First-principles data

1. Rb₈Tl₁₁ (R3̄c): r2SCAN meta-GGA E_above_hull 0.0 meV/atom, cohesive energy per atom 1.72 eV per atom, total DOS at the Fermi energy 0.22 per eV per atom, bare linear specific-heat coefficient γb 9.7 mJ/(mol K²), mass density 5.89 g/cm^3, spin-orbit-corrected formation energy per atom -0.234 eV per atom
2. CePd₂In₄ (Pnma): r2SCAN meta-GGA E_above_hull 0.0 meV/atom, cohesive energy per atom 3.77 eV per atom, total DOS at the Fermi energy 0.38 per eV per atom, bare linear specific-heat coefficient γb 6.30 mJ/(mol K²), mass density 8.79 g/cm^3
3. Y₃RhPt₂Zn₃ (P6̄2m): r2SCAN meta-GGA E_above_hull 9 meV/atom, cohesive energy per atom 4.67 eV per atom, total DOS at the Fermi energy 0.58 per eV per atom, bare linear specific-heat coefficient γb 12.24 mJ/(mol K²), mass density 9.14 g/cm^3, spin-orbit-corrected formation energy per atom -0.921 eV per atom
4. TaAu (P4/nmm): r2SCAN meta-GGA E_above_hull 36 meV/atom, cohesive energy per atom 5.80 eV per atom, total DOS at the Fermi energy 0.69 per eV per atom, bare linear specific-heat coefficient γb 3.26 mJ/(mol K²), mass density 17.82 g/cm^3, spin-orbit-corrected formation energy per atom -0.125 eV per atom
5. BaSrPd (C2/m): r2SCAN+rVV10 E_above_hull 36 meV/atom, cohesive energy per atom 3.27 eV per atom, total DOS at the Fermi energy 0.39 per eV per atom, bare linear specific-heat coefficient γb 2.73 mJ/(mol K²), mass density 4.38 g/cm^3
6. PdCu₄Au₃ (Pmma): r2SCAN meta-GGA E_above_hull 11 meV/atom, cohesive energy per atom 3.83 eV per atom, total DOS at the Fermi energy 0.27 per eV per atom, bare linear specific-heat coefficient γb 5.20 mJ/(mol K²), mass density 13.93 g/cm^3, spin-orbit-corrected formation energy per atom -0.102 eV per atom
7. La2CoInGa (P4/mmm): r2SCAN meta-GGA E_above_hull 134 meV/atom, cohesive energy per atom 3.97 eV per atom, total DOS at the Fermi energy 0.54 per eV per atom, bare linear specific-heat coefficient γb 6.35 mJ/(mol K²), mass density 6.73 g/cm^3
8. NbPd₅Cu₂ (I4/mmm): r2SCAN meta-GGA E_above_hull 0.0 meV/atom, cohesive energy per atom 4.63 eV per atom, total DOS at the Fermi energy 0.28 per eV per atom, bare linear specific-heat coefficient γb 5.36 mJ/(mol K²), mass density 10.94 g/cm^3
9. Sc3Ti4 (P63/m): r2SCAN meta-GGA E_above_hull 84 meV/atom, cohesive energy per atom 4.32 eV per atom, total DOS at the Fermi energy 0.93 per eV per atom, bare linear specific-heat coefficient γb 15.26 mJ/(mol K²), mass density 3.80 g/cm^3
10. TiTeS (P2₁/m): r2SCAN+rVV10 E_above_hull 31 meV/atom, cohesive energy per atom 4.67 eV per atom, total DOS at the Fermi energy 0.23 per eV per atom, bare linear specific-heat coefficient γb 1.62 mJ/(mol K²), mass density 4.72 g/cm^3, spin-orbit-corrected formation energy per atom -1.173 eV per atom
11. CrIr4Ga3 (P4/mmm): r2SCAN meta-GGA E_above_hull 8 meV/atom, cohesive energy per atom 5.46 eV per atom, total DOS at the Fermi energy 0.26 per eV per atom, bare linear specific-heat coefficient γb 4.88 mJ/(mol K²), mass density 15.46 g/cm^3, spin-orbit-corrected formation energy per atom -0.379 eV per atom
12. Ba₂MgZn₃Si₄ (P4̄m2): r2SCAN meta-GGA E_above_hull 53 meV/atom, cohesive energy per atom 3.20 eV per atom, total DOS at the Fermi energy 0.23 per eV per atom, bare linear specific-heat coefficient γb 5.4 mJ/(mol K²), mass density 4.72 g/cm^3
13. Y₆CrTe₂ (P6̄2m): r2SCAN+rVV10 E_above_hull 44 meV/atom, cohesive energy per atom 4.54 eV per atom, total DOS at the Fermi energy 0.62 per eV per atom, bare linear specific-heat coefficient γb 13.14 mJ/(mol K²), mass density 5.59 g/cm^3, spin-orbit-corrected formation energy per atom -0.670 eV per atom
14. WO2I2 (P4/mmm): r2SCAN+rVV10 E_above_hull 24 meV/atom, cohesive energy per atom 4.73 eV per atom, total DOS at the Fermi energy 0.17 per eV per atom, bare linear specific-heat coefficient γb 1.95 mJ/(mol K²), mass density 5.87 g/cm^3, spin-orbit-corrected formation energy per atom -1.316 eV per atom [measured: WO2I2 (phase not stated): density = 6.39 g/cm³]
15. Sc2RuAl (P4/mmm): r2SCAN meta-GGA E_above_hull 0.0 meV/atom, cohesive energy per atom 5.11 eV per atom, total DOS at the Fermi energy 0.38 per eV per atom, bare linear specific-heat coefficient γb 3.56 mJ/(mol K²), mass density 5.06 g/cm^3
16. ScHfGa₆ (P4/mmm): r2SCAN meta-GGA E_above_hull 10 meV/atom, cohesive energy per atom 3.88 eV per atom, total DOS at the Fermi energy 0.27 per eV per atom, bare linear specific-heat coefficient γb 5.04 mJ/(mol K²), mass density 7.92 g/cm^3, spin-orbit-corrected formation energy per atom -0.451 eV per atom
17. Y5AuAl4 (P4/mmm): r2SCAN meta-GGA E_above_hull 53 meV/atom, cohesive energy per atom 4.36 eV per atom, total DOS at the Fermi energy 0.49 per eV per atom, bare linear specific-heat coefficient γb 11.5 mJ/(mol K²), mass density 5.32 g/cm^3, spin-orbit-corrected formation energy per atom -0.531 eV per atom
18. Na2HfReO6 (I4/m): r2SCAN meta-GGA E_above_hull 37 meV/atom, cohesive energy per atom 5.77 eV per atom, total DOS at the Fermi energy 0.24 per eV per atom, bare linear specific-heat coefficient γb 5.7 mJ/(mol K²), mass density 7.05 g/cm^3, spin-orbit-corrected formation energy per atom -2.452 eV per atom
19. Y₂NbRu₃ (Cmmm): r2SCAN meta-GGA E_above_hull 17 meV/atom, cohesive energy per atom 5.96 eV per atom, total DOS at the Fermi energy 0.29 per eV per atom, bare linear specific-heat coefficient γb 4.14 mJ/(mol K²), mass density 8.71 g/cm^3
20. CoPdAs₄ (P2/m): r2SCAN meta-GGA E_above_hull 17 meV/atom, cohesive energy per atom 3.68 eV per atom, total DOS at the Fermi energy 0.21 per eV per atom, bare linear specific-heat coefficient γb 3.00 mJ/(mol K²), mass density 7.55 g/cm^3
21. Cs₂RhSe₂ (Immm): r2SCAN+rVV10 E_above_hull 41 meV/atom, cohesive energy per atom 3.49 eV per atom, total DOS at the Fermi energy 0.19 per eV per atom, bare linear specific-heat coefficient γb 2.20 mJ/(mol K²), mass density 5.55 g/cm^3
22. K3CePu3Se8 (R-3m): r2SCAN+rVV10 E_above_hull 25 meV/atom, cohesive energy per atom 4.48 eV per atom, total DOS at the Fermi energy 0.90 per eV per atom, bare linear specific-heat coefficient γb 31.8 mJ/(mol K²), mass density 5.67 g/cm^3, spin-orbit-corrected formation energy per atom -1.820 eV per atom
23. V₃Ni₇ (C2/m): r2SCAN meta-GGA E_above_hull 58 meV/atom, cohesive energy per atom 4.83 eV per atom, total DOS at the Fermi energy 0.64 per eV per atom, bare linear specific-heat coefficient γb 15.1 mJ/(mol K²), mass density 8.42 g/cm^3
24. Ag5Sn (C2): r2SCAN meta-GGA E_above_hull 15 meV/atom, cohesive energy per atom 2.92 eV per atom, total DOS at the Fermi energy 0.29 per eV per atom, bare linear specific-heat coefficient γb 4.08 mJ/(mol K²), mass density 9.98 g/cm^3, spin-orbit-corrected formation energy per atom 0.017 eV per atom
25. Ca2Ag17 (R-3m): r2SCAN meta-GGA E_above_hull 18 meV/atom, cohesive energy per atom 2.87 eV per atom, total DOS at the Fermi energy 0.27 per eV per atom, bare linear specific-heat coefficient γb 12.0 mJ/(mol K²), mass density 8.57 g/cm^3
26. CaAg3Sn3 (R-3): r2SCAN meta-GGA E_above_hull 102 meV/atom, cohesive energy per atom 3.07 eV per atom, total DOS at the Fermi energy 0.22 per eV per atom, bare linear specific-heat coefficient γb 3.57 mJ/(mol K²), mass density 7.23 g/cm^3, spin-orbit-corrected formation energy per atom -0.139 eV per atom
27. Ti₂Ni₃PdAl₂ (P4̄m2): r2SCAN meta-GGA E_above_hull 22 meV/atom, cohesive energy per atom 4.97 eV per atom, total DOS at the Fermi energy 0.82 per eV per atom, bare linear specific-heat coefficient γb 15.44 mJ/(mol K²), mass density 6.82 g/cm^3
28. TiV₁₄Mo (Cmmm): r2SCAN meta-GGA E_above_hull 29 meV/atom, cohesive energy per atom 4.74 eV per atom, total DOS at the Fermi energy 1.29 per eV per atom, bare linear specific-heat coefficient γb 48.6 mJ/(mol K²), mass density 6.42 g/cm^3
29. NbMo4Cr (P4/mmm): r2SCAN meta-GGA E_above_hull 97 meV/atom, cohesive energy per atom 5.37 eV per atom, total DOS at the Fermi energy 0.43 per eV per atom, bare linear specific-heat coefficient γb 6.06 mJ/(mol K²), mass density 9.48 g/cm^3
30. Cs₅Hg₁₉ (I4/m): r2SCAN meta-GGA E_above_hull 0.0 meV/atom, cohesive energy per atom 0.76 eV per atom, total DOS at the Fermi energy 0.36 per eV per atom, bare linear specific-heat coefficient γb 20.2 mJ/(mol K²), mass density 9.26 g/cm^3, spin-orbit-corrected formation energy per atom -0.251 eV per atom
31. La₂Pt₅Si (Imm2): r2SCAN meta-GGA E_above_hull 68 meV/atom, cohesive energy per atom 6.22 eV per atom, total DOS at the Fermi energy 0.25 per eV per atom, bare linear specific-heat coefficient γb 4.72 mJ/(mol K²), mass density 12.45 g/cm^3, spin-orbit-corrected formation energy per atom -1.056 eV per atom
32. YNi₃Al₉ (R32): r2SCAN meta-GGA E_above_hull 0.0 meV/atom, cohesive energy per atom 4.43 eV per atom, total DOS at the Fermi energy 0.18 per eV per atom, bare linear specific-heat coefficient γb 5.5 mJ/(mol K²), mass density 4.08 g/cm^3